Within r2SCAN+rVV10 and r2SCAN, Ba3LaScS6 (R-3c) is found to have an electron Frohlich coupling of 3.12, an electron polaron binding of 112 meV, a hole Frohlich coupling of 2.77 and a hole polaron binding of 101 meV.
orthorhombic LaSi3N5 (P2_12_12_1, #19) was studied in DFT (r2SCAN), where its electron Frohlich coupling equals 3.40, its electron polaron binding equals 230 meV, its hole Frohlich coupling equals 3.05, its hole polaron binding equals 205 meV and its mean longitudinal polar phonon equals 65 meV.
Within DFT (r2SCAN), orthorhombic BaSi6ON8 (Imm2, #44) is found to have an electron Frohlich coupling of 3.00, an electron polaron binding of 168 meV, an electron polaron mass of 1.9 m_e, a hole Frohlich coupling of 4.53, a hole polaron binding of 262 meV and a mean longitudinal polar phonon of 54 meV.
Within DFT (r2SCAN), K2MgF4 (I4/mmm) is found to have an electron Frohlich coupling of 4.57, an electron polaron binding of 218 meV, an electron polaron mass of 1.8 m_e, a hole Frohlich coupling of 13.6 and a mean longitudinal polar phonon of 45 meV.
BaSnS2 (Pm) was studied in r2SCAN+rVV10 and r2SCAN, where its electron Frohlich coupling equals 0.949, its electron polaron binding equals 28 meV, its electron polaron mass equals 0.40 m_e, its hole Frohlich coupling equals 1.03, its hole polaron binding equals 30 meV and its hole polaron mass equals 0.46 m_e.
rhombohedral NaSr3SbO6 (R-3c, #167) was studied in DFT (r2SCAN), where its electron Frohlich coupling equals 2.14, its electron polaron binding equals 125 meV, its electron polaron mass equals 0.62 m_e, its hole Frohlich coupling equals 5.37, its hole polaron binding equals 331 meV and its mean longitudinal polar phonon equals 57 meV.
orthorhombic In5P3S3 (Pmm2, #25) was studied in r2SCAN+rVV10 and r2SCAN, where its electron Frohlich coupling equals 0.490, its electron polaron binding equals 13 meV, its electron polaron mass equals 0.16 m_e and its mean longitudinal polar phonon equals 25 meV.
Within DFT (r2SCAN), ternary skutterudite Ge3Ir2S3 is found to have an electron Frohlich coupling of 0.840, an electron polaron binding of 25 meV, an electron polaron mass of 2.3 m_e, a hole Frohlich coupling of 0.234, a hole polaron binding of 6.8 meV and a hole polaron mass of 0.21 m_e.
Within r2SCAN+rVV10 and r2SCAN, triclinic ZnIn3AsTe4 (P1, #1) is found to have an electron Frohlich coupling of 0.206, an electron polaron binding of 4.4 meV, an electron polaron mass of 0.10 m_e, a hole Frohlich coupling of 0.424, a hole polaron binding of 9.0 meV and a mean longitudinal polar phonon of 21 meV.
monoclinic NaLa2TaO6 (P2_1/c, #14) was studied in DFT (r2SCAN), where its electron Frohlich coupling equals 5.35, its electron polaron binding equals 368 meV and its mean longitudinal polar phonon equals 64 meV.
Within DFT (r2SCAN), perovskite SrBiO3 is found to have an electron Frohlich coupling of 1.21, an electron polaron binding of 59 meV, an electron polaron mass of 0.48 m_e and a mean longitudinal polar phonon of 48 meV.
Within DFT (r2SCAN), tetragonal ordered Mg2Ge0.5Si0.5 (P4/mmm, #123) is found to have an electron Frohlich coupling of 0.252, an electron polaron binding of 9.7 meV, an electron polaron mass of 0.26 m_e, a hole Frohlich coupling of 0.343 and a hole polaron binding of 13 meV.
orthorhombic Y2S3 (Pnma, #62) was studied in DFT (r2SCAN), where its electron Frohlich coupling equals 1.05, its electron polaron binding equals 42 meV, its electron polaron mass equals 0.57 m_e, its hole Frohlich coupling equals 1.30, its hole polaron binding equals 52 meV and its hole polaron mass equals 0.86 m_e.
Y2ZnSe4 (Fd-3m) was studied in r2SCAN+rVV10 and r2SCAN, where its electron Frohlich coupling equals 0.785, its electron polaron binding equals 22 meV, its electron polaron mass equals 0.23 m_e, its hole Frohlich coupling equals 1.44, its hole polaron binding equals 41 meV and its hole polaron mass equals 1.1 m_e.
Within DFT (r2SCAN), BaSO3 (Pm) is found to have an electron Frohlich coupling of 8.65 and a mean longitudinal polar phonon of 39 meV.
Within DFT (r2SCAN), BaMgTe2O7 (Ama2) is found to have an electron Frohlich coupling of 3.80, an electron polaron binding of 204 meV, a hole Frohlich coupling of 5.52 and a mean longitudinal polar phonon of 51 meV.
Within DFT (r2SCAN), CdZn4Se5 (P3m1) is found to have an electron Frohlich coupling of 0.401, an electron polaron binding of 12 meV, an electron polaron mass of 0.14 m_e and a mean longitudinal polar phonon of 29 meV.
triclinic Bi3TaO7 (P-1, #2) was studied in DFT (r2SCAN), where its electron Frohlich coupling equals 3.33, its electron polaron binding equals 198 meV, its electron polaron mass equals 3.4 m_e, its hole Frohlich coupling equals 2.78, its hole polaron binding equals 164 meV and its hole polaron mass equals 2.0 m_e.
Within DFT (r2SCAN), trigonal SnP3O9 (P312, #149) is found to have an electron Frohlich coupling of 5.93, a hole Frohlich coupling of 34.1 and a mean longitudinal polar phonon of 46 meV.
Within r2SCAN+rVV10 and r2SCAN, trigonal Sr(BF4)2 (P-3m1, #164) is found to have an electron Frohlich coupling of 4.54, an electron polaron binding of 246 meV, an electron polaron mass of 2.3 m_e, a hole Frohlich coupling of 15.1 and a mean longitudinal polar phonon of 51 meV.
Within DFT (r2SCAN), Tm2OS2 (P21/c) is found to have an electron Frohlich coupling of 3.29, an electron polaron binding of 151 meV, an electron polaron mass of 5.9 m_e, a hole Frohlich coupling of 2.02 and a hole polaron binding of 92 meV.
Within DFT (r2SCAN), orthorhombic MgGaRhO4 (Imma, #74) is found to have an electron Frohlich coupling of 0.996, an electron polaron binding of 73 meV, an electron polaron mass of 0.65 m_e, a hole Frohlich coupling of 1.85, a hole polaron binding of 137 meV and a hole polaron mass of 2.7 m_e.
Within DFT (r2SCAN), Ba2Ca(BO3)2 (C2/m) is found to have an electron Frohlich coupling of 3.57, an electron polaron binding of 188 meV, an electron polaron mass of 2.0 m_e, a hole Frohlich coupling of 7.79 and a mean longitudinal polar phonon of 50 meV.
zinc-blende BP (F-43m) was studied in DFT (r2SCAN), where its electron Frohlich coupling equals 0.007, its electron polaron binding equals 0.76 meV, its electron polaron mass equals 0.32 m_e, its hole Frohlich coupling equals 0.008, its hole polaron binding equals 0.82 meV and its hole polaron mass equals 0.39 m_e.